Q: What does r2SCAN+rVV10 give for rhombohedral HoTlSe2 [No. 166] (temp. 600 K)?
A: The lattice thermal conductivity along the a axis within a single 100 nm grain is 0.72 W m⁻¹ K⁻¹, the κL ∥ b (within one 100 nm grain) is 0.72 W m⁻¹ K⁻¹ and the κL along c in a single 100 nm grain is 0.48 W m⁻¹ K⁻¹.

Q: What does r²SCAN give for orthorhombic Ni2SeS [No. 35] (temp. 300 K) (remark: metallic, and in good metals electrons carry most of the heat; the lattice part leaves out scattering by electrons, so may be too high)?
A: The lattice thermal conductivity along the a axis within a single 100 nm grain is 1.8 W m⁻¹ K⁻¹, the κL ∥ b (within one 100 nm grain) is 1.9 W m⁻¹ K⁻¹ and the κL along c in a single 100 nm grain is 1.8 W m⁻¹ K⁻¹.

Q: What does r²SCAN give for orthorhombic HoPS [No. 62] (temp. 300 K)?
A: The lattice thermal conductivity along the a axis within a single 100 nm grain is 5.1 W m⁻¹ K⁻¹, the κL ∥ b (within one 100 nm grain) is 6.3 W m⁻¹ K⁻¹ and the κL along c in a single 100 nm grain is 2.0 W m⁻¹ K⁻¹.

Q: What does r²SCAN give for B4TeO8 [C2/c] (at 300 K)?
A: The lattice thermal conductivity along the a axis within a single 100 nm grain is 5.3 W m⁻¹ K⁻¹, the κL ∥ b (within one 100 nm grain) is 6.7 W m⁻¹ K⁻¹ and the κL along c in a single 100 nm grain is 6.9 W m⁻¹ K⁻¹.

Q: What does r2SCAN+U give for Na3Mn2SbO6 [C2/m] (at 300 K)?
A: The lattice thermal conductivity along the a axis within a single 100 nm grain is 4.4 W m⁻¹ K⁻¹, the κL ∥ b (within one 100 nm grain) is 4.1 W m⁻¹ K⁻¹ and the κL along c in a single 100 nm grain is 3.1 W m⁻¹ K⁻¹.

Task: estimate the r²SCAN result for CaGeO3 [C2/c] (at 300 K).
Answer: lattice thermal conductivity along the a axis within a single 100 nm grain 3.4 W m⁻¹ K⁻¹, κL ∥ b (within one 100 nm grain) 2.7 W m⁻¹ K⁻¹ and κL along c in a single 100 nm grain 5.0 W m⁻¹ K⁻¹

Q: What does r2SCAN+U give for mullite-type Mn2YO5 (temp. 300 K)?
A: The lattice thermal conductivity along the a axis within a single 100 nm grain is 4.4 W m⁻¹ K⁻¹, the κL ∥ b (within one 100 nm grain) is 6.5 W m⁻¹ K⁻¹ and the κL along c in a single 100 nm grain is 8.1 W m⁻¹ K⁻¹.

Task: estimate the r²SCAN result for monoclinic BaVS3 (barium vanadium sulfide) [No. 9] (temp. 300 K).
Answer: lattice thermal conductivity along the a axis within a single 100 nm grain 0.68 W m⁻¹ K⁻¹, κL ∥ b (within one 100 nm grain) 0.69 W m⁻¹ K⁻¹ and κL along c in a single 100 nm grain 1.6 W m⁻¹ K⁻¹

Q: What does r²SCAN give for tetragonal PdHo2BaO5 [No. 127] (temp. 600 K)?
A: The lattice thermal conductivity along the a axis within a single 100 nm grain is 1.5 W m⁻¹ K⁻¹, the κL ∥ b (within one 100 nm grain) is 1.5 W m⁻¹ K⁻¹ and the κL along c in a single 100 nm grain is 2.0 W m⁻¹ K⁻¹.

Q: What does r²SCAN give for YAgHfS4 [Imma] (at 600 K)?
A: The lattice thermal conductivity along the a axis within a single 100 nm grain is 0.91 W m⁻¹ K⁻¹, the κL ∥ b (within one 100 nm grain) is 0.83 W m⁻¹ K⁻¹ and the κL along c in a single 100 nm grain is 0.77 W m⁻¹ K⁻¹.

Task: estimate the r2SCAN+U result for trigonal MnAs2O6 [No. 162] (temp. 600 K).
Answer: lattice thermal conductivity along the a axis within a single 100 nm grain 7.0 W m⁻¹ K⁻¹, κL ∥ b (within one 100 nm grain) 7.0 W m⁻¹ K⁻¹ and κL along c in a single 100 nm grain 2.7 W m⁻¹ K⁻¹

Q: What does r²SCAN give for monoclinic Ba3P14 [No. 14] (temp. 600 K)?
A: The lattice thermal conductivity along the a axis within a single 100 nm grain is 0.49 W m⁻¹ K⁻¹, the κL ∥ b (within one 100 nm grain) is 0.39 W m⁻¹ K⁻¹ and the κL along c in a single 100 nm grain is 0.42 W m⁻¹ K⁻¹.

Q: What does r2SCAN+rVV10 give for rhombohedral NdKS2 [No. 166] (temp. 600 K)?
A: The lattice thermal conductivity along the a axis within a single 100 nm grain is 2.1 W m⁻¹ K⁻¹, the κL ∥ b (within one 100 nm grain) is 2.1 W m⁻¹ K⁻¹ and the κL along c in a single 100 nm grain is 0.87 W m⁻¹ K⁻¹.

Task: estimate the r2SCAN+rVV10 result for IrSbS4 [C2/m] (at 300 K).
Answer: lattice thermal conductivity along the a axis within a single 100 nm grain 4.9 W m⁻¹ K⁻¹, κL ∥ b (within one 100 nm grain) 21 W m⁻¹ K⁻¹ and κL along c in a single 100 nm grain 20 W m⁻¹ K⁻¹

Task: estimate the r²SCAN result for orthorhombic ZnCrO4 (zinc chromate) [No. 63] (temp. 300 K).
Answer: lattice thermal conductivity along the a axis within a single 100 nm grain 4.6 W m⁻¹ K⁻¹, κL ∥ b (within one 100 nm grain) 3.0 W m⁻¹ K⁻¹ and κL along c in a single 100 nm grain 2.9 W m⁻¹ K⁻¹

Q: What does r²SCAN give for tetragonal Ca2OTe [No. 129] (temp. 600 K)?
A: The lattice thermal conductivity along the a axis within a single 100 nm grain is 2.4 W m⁻¹ K⁻¹, the κL ∥ b (within one 100 nm grain) is 2.4 W m⁻¹ K⁻¹ and the κL along c in a single 100 nm grain is 1.5 W m⁻¹ K⁻¹.